Computed values

With r²SCAN, we obtain for SnTi$_{6}$N (space group R$\bar{3}$m, #166) a bare conduction-electron plasma energy E$_{p}$ of 2.39 eV, a minimum unscreened ħω_p over polarizations of 2.09 eV, a lowest plasmon energy ħω_pl of 16.03 eV, a solar absorptance of an opaque sample of 43 %, a daylight transmittance of a 10 nm film of 17 % and a hyperbolic bandwidth of 0.00 eV. With r²SCAN, we obtain for Zn$_{4}$Au$_{2}$Cu (space group R$\bar{3}$m, #166) a bare conduction-electron plasma energy E$_{p}$ of 7.52 eV, a minimum unscreened ħω_p over polarizations of 6.46 eV, a lowest plasmon energy ħω_pl of 10.70 eV, a plasmonic quality factor −ε$_{1}$/ε$_{2}$ at 633 nm of 2.9, a solar absorptance of an opaque sample of 18 % and a daylight transmittance of a 10 nm film of 40 %. With r²SCAN, we obtain for Ga$_{2}$IrNi$_{9}$ (space group P4/mmm, #123) a bare conduction-electron plasma energy E$_{p}$ of 4.46 eV, a minimum unscreened ħω_p over polarizations of 4.10 eV, a lowest plasmon energy ħω_pl of 16.35 eV, a plasmonic quality factor −ε$_{1}$/ε$_{2}$ at 633 nm of 0.49, a solar absorptance of an opaque sample of 31 % and a daylight transmittance of a 10 nm film of 19 %. With r²SCAN, we obtain for AlFe$_{4}$Ta (space group F$\bar{4}$3m, #216) a bare conduction-electron plasma energy E$_{p}$ of 3.23 eV, a lowest plasmon energy ħω_pl of 19.71 eV, a plasmonic quality factor −ε$_{1}$/ε$_{2}$ at 633 nm of 0.03, a solar absorptance of an opaque sample of 40 %, a daylight transmittance of a 10 nm film of 18 % and a mean interband ε″ (800–2500 nm) of 45. With r²SCAN, we obtain for Pt$_{8}$Sr$_{2}$As (space group Amm2, #38) a bare conduction-electron plasma energy E$_{p}$ of 3.53 eV, a minimum unscreened ħω_p over polarizations of 2.74 eV, a lowest plasmon energy ħω_pl of 12.52 eV, a plasmonic quality factor −ε$_{1}$/ε$_{2}$ at 633 nm of 0.34, a solar absorptance of an opaque sample of 37 % and a daylight transmittance of a 10 nm film of 24 %. Calculations on AlCu$_{5}$Sc$_{6}$ (space group Cmmm, #65) with r²SCAN yield a bare conduction-electron plasma energy E$_{p}$ of 3.65 eV, a minimum unscreened ħω_p over polarizations of 3.48 eV, a lowest plasmon energy ħω_pl of 13.18 eV, a plasmonic quality factor −ε$_{1}$/ε$_{2}$ at 633 nm of 0.10, a solar absorptance of an opaque sample of 44 % and a daylight transmittance of a 10 nm film of 42 %. Calculations on Rh$_{8}$V (space group I4/mmm, #139) with r²SCAN yield a bare conduction-electron plasma energy E$_{p}$ of 5.19 eV, a minimum unscreened ħω_p over polarizations of 4.87 eV, a lowest plasmon energy ħω_pl of 9.38 eV, a plasmonic quality factor −ε$_{1}$/ε$_{2}$ at 633 nm of 0.88, a solar absorptance of an opaque sample of 20 % and a daylight transmittance of a 10 nm film of 8 %. With r²SCAN, we obtain for AgYLa$_{4}$ (space group P4/mmm, #123) a bare conduction-electron plasma energy E$_{p}$ of 3.18 eV, a minimum unscreened ħω_p over polarizations of 1.92 eV, a lowest plasmon energy ħω_pl of 10.40 eV, a plasmonic quality factor −ε$_{1}$/ε$_{2}$ at 633 nm of 0.41, a solar absorptance of an opaque sample of 37 % and a daylight transmittance of a 10 nm film of 24 %. With r²SCAN, we obtain for In$_{4}$CuPdSr$_{2}$ (space group Amm2, #38) a bare conduction-electron plasma energy E$_{p}$ of 4.21 eV, a minimum unscreened ħω_p over polarizations of 3.79 eV, a lowest plasmon energy ħω_pl of 11.22 eV, a plasmonic quality factor −ε$_{1}$/ε$_{2}$ at 633 nm of 0.09, a solar absorptance of an opaque sample of 39 % and a daylight transmittance of a 10 nm film of 26 %. Calculations on LaY5Rh6 (space group Immm) with r²SCAN yield a bare conduction-electron plasma energy E$_{p}$ of 4.03 eV, a minimum unscreened ħω_p over polarizations of 3.73 eV, a lowest plasmon energy ħω_pl of 11.37 eV, a plasmonic quality factor −ε$_{1}$/ε$_{2}$ at 633 nm of 0.39, a solar absorptance of an opaque sample of 41 % and a daylight transmittance of a 10 nm film of 43 %. With r²SCAN, we obtain for La5RuSn2 (space group Pbam) a bare conduction-electron plasma energy E$_{p}$ of 1.99 eV, a minimum unscreened ħω_p over polarizations of 1.80 eV, a lowest plasmon energy ħω_pl of 12.05 eV, a solar absorptance of an opaque sample of 49 %, a daylight transmittance of a 10 nm film of 26 % and a hyperbolic bandwidth of 0.00 eV. With r²SCAN, we obtain for In$_{4}$PtRh$_{3}$ (space group I4/mmm, #139) a bare conduction-electron plasma energy E$_{p}$ of 5.38 eV, a minimum unscreened ħω_p over polarizations of 4.19 eV, a lowest plasmon energy ħω_pl of 12.21 eV, a plasmonic quality factor −ε$_{1}$/ε$_{2}$ at 633 nm of 0.05, a solar absorptance of an opaque sample of 43 % and a daylight transmittance of a 10 nm film of 36 %. Calculations on SnAl$_{4}$Zn$_{3}$Ca$_{2}$ (space group P$\bar{4}$m2, #115) with r²SCAN yield a bare conduction-electron plasma energy E$_{p}$ of 4.67 eV, a minimum unscreened ħω_p over polarizations of 2.07 eV, a lowest plasmon energy ħω_pl of 13.10 eV, a solar absorptance of an opaque sample of 39 %, a daylight transmittance of a 10 nm film of 13 % and a hyperbolic bandwidth of 0.14 eV. Calculations on La2MgRuC (space group P4/mmm) with r²SCAN yield a bare conduction-electron plasma energy E$_{p}$ of 3.57 eV, a minimum unscreened ħω_p over polarizations of 3.38 eV, a lowest plasmon energy ħω_pl of 5.68 eV, a plasmonic quality factor −ε$_{1}$/ε$_{2}$ at 633 nm of 0.19, a solar absorptance of an opaque sample of 44 % and a daylight transmittance of a 10 nm film of 29 %. With r²SCAN, we obtain for Hf$_{6}$ON (space group R$\bar{3}$, #148) a bare conduction-electron plasma energy E$_{p}$ of 2.63 eV, a minimum unscreened ħω_p over polarizations of 2.27 eV, a lowest plasmon energy ħω_pl of 14.23 eV, a solar absorptance of an opaque sample of 48 %, a daylight transmittance of a 10 nm film of 26 % and a hyperbolic bandwidth of 0.00 eV. With r²SCAN, we obtain for SnInPt$_{2}$Sr (space group P4/nmm, #129) a bare conduction-electron plasma energy E$_{p}$ of 4.88 eV, a minimum unscreened ħω_p over polarizations of 4.09 eV, a lowest plasmon energy ħω_pl of 11.86 eV, a plasmonic quality factor −ε$_{1}$/ε$_{2}$ at 633 nm of 0.64, a solar absorptance of an opaque sample of 34 % and a daylight transmittance of a 10 nm film of 37 %. Calculations on AlPd$_{2}$La$_{2}$ (space group Immm, #71) with r²SCAN yield a bare conduction-electron plasma energy E$_{p}$ of 3.79 eV, a minimum unscreened ħω_p over polarizations of 3.65 eV, a lowest plasmon energy ħω_pl of 11.77 eV, a plasmonic quality factor −ε$_{1}$/ε$_{2}$ at 633 nm of 0.40, a solar absorptance of an opaque sample of 41 % and a daylight transmittance of a 10 nm film of 33 %. Calculations on CrCoRuSi (space group F-43m) with r²SCAN yield a bare conduction-electron plasma energy E$_{p}$ of 2.56 eV, a lowest plasmon energy ħω_pl of 19.85 eV, a solar absorptance of an opaque sample of 49 %, a daylight transmittance of a 10 nm film of 17 % and a mean interband ε″ (800–2500 nm) of 19. Calculations on BaRu2B2 (space group I4/mmm) with r²SCAN yield a bare conduction-electron plasma energy E$_{p}$ of 2.29 eV, a minimum unscreened ħω_p over polarizations of 0.74 eV, a lowest plasmon energy ħω_pl of 12.57 eV, a solar absorptance of an opaque sample of 61 %, a daylight transmittance of a 10 nm film of 38 % and a hyperbolic bandwidth of 0.00 eV. With r²SCAN, we obtain for IrNi$_{3}$Ca$_{2}$Si$_{4}$ (space group P$\bar{4}$m2, #115) a bare conduction-electron plasma energy E$_{p}$ of 4.35 eV, a minimum unscreened ħω_p over polarizations of 2.48 eV, a lowest plasmon energy ħω_pl of 17.45 eV, a plasmonic quality factor −ε$_{1}$/ε$_{2}$ at 633 nm of 0.34, a solar absorptance of an opaque sample of 39 % and a daylight transmittance of a 10 nm film of 31 %. With r²SCAN, we obtain for Mg$_{2}$Y$_{2}$Ge$_{3}$ (space group C2/m, #12) a bare conduction-electron plasma energy E$_{p}$ of 2.85 eV, a minimum unscreened ħω_p over polarizations of 2.24 eV, a lowest plasmon energy ħω_pl of 14.44 eV, a solar absorptance of an opaque sample of 53 %, a daylight transmittance of a 10 nm film of 30 % and a hyperbolic bandwidth of 0.00 eV. Calculations on SnGa$_{5}$SrBa$_{4}$ (space group P$\bar{6}$m2, #187) with r²SCAN yield a bare conduction-electron plasma energy E$_{p}$ of 2.49 eV, a minimum unscreened ħω_p over polarizations of 1.86 eV, a lowest plasmon energy ħω_pl of 10.39 eV, a solar absorptance of an opaque sample of 49 %, a daylight transmittance of a 10 nm film of 24 % and a hyperbolic bandwidth of 0.00 eV. Calculations on YAu2Zn2Ga (space group P-3m1) with r²SCAN yield a bare conduction-electron plasma energy E$_{p}$ of 5.87 eV, a minimum unscreened ħω_p over polarizations of 5.64 eV, a lowest plasmon energy ħω_pl of 12.65 eV, a plasmonic quality factor −ε$_{1}$/ε$_{2}$ at 633 nm of 0.64, a solar absorptance of an opaque sample of 27 % and a daylight transmittance of a 10 nm film of 21 %. With r²SCAN, we obtain for Ni$_{2}$La$_{2}$GeSi (space group P4mm, #99) a bare conduction-electron plasma energy E$_{p}$ of 3.00 eV, a minimum unscreened ħω_p over polarizations of 2.57 eV, a lowest plasmon energy ħω_pl of 14.19 eV, a solar absorptance of an opaque sample of 50 %, a daylight transmittance of a 10 nm film of 30 % and a hyperbolic bandwidth of 0.00 eV.